DFT (r2SCAN) gives B1 Fe6 Zn2 (Fm$\bar{3}$m, No. 225) a wavelength (dip in reflectance) of 440 nm and a reflectance (dip in reflectance) of 47 %.

DFT (r2SCAN) predicts that Ag3 Ca1 Sr2 (P$\bar{3}$m1, No. 164) has a wavelength (dip in reflectance) of 650 nm and a reflectance (dip in reflectance) of 39 %.

r2SCAN+rVV10 predicts that Ba1 Te3 Ti1 (P6$_{3}$/mmc, No. 194) has a wavelength (dip in reflectance) of 650 nm and a reflectance (dip in reflectance) of 30 %.

DFT (r2SCAN) predicts that Na6AgCl8 (Fm-3m) has a wavelength (dip in reflectance) of 520 nm and a reflectance (dip in reflectance) of 3 %.

r2SCAN+rVV10 gives Bi2 Pd1 Sr2 (C2/m, No. 12) a wavelength (dip in reflectance) of 660 nm and a reflectance (dip in reflectance) of 35 %.

DFT (r2SCAN) gives As3 Ca1 Cu4 (P4/mmm, No. 123) a wavelength (dip in reflectance) of 720 nm and a reflectance (dip in reflectance) of 35 %.

DFT (r2SCAN) gives Au3 Pd3 Ti2 (R32, No. 155) a wavelength (dip in reflectance) of 580 nm and a reflectance (dip in reflectance) of 45 %.

r2SCAN+rVV10 predicts that Co2 I1 Pr2 (P6$_{3}$/mmc, No. 194) has a wavelength (dip in reflectance) of 690 nm and a reflectance (dip in reflectance) of 42 %.

DFT (r2SCAN) predicts that Mg3 Rh2 Sr4 (C2/m, No. 12) has a wavelength (dip in reflectance) of 440 nm and a reflectance (dip in reflectance) of 44 %.

DFT (r2SCAN) predicts that Ca2CoAuN (P4/mmm) has a wavelength (dip in reflectance) of 410 nm and a reflectance (dip in reflectance) of 37 %.

DFT (r2SCAN) gives Hf1 Mo1 Pd1 Zr1 (F$\bar{4}$3m, No. 216) a wavelength (dip in reflectance) of 410 nm and a reflectance (dip in reflectance) of 44 %.

r2SCAN+rVV10 predicts that Co1 La1 (R$\bar{3}$m, No. 166) has a wavelength (dip in reflectance) of 660 nm and a reflectance (dip in reflectance) of 52 %.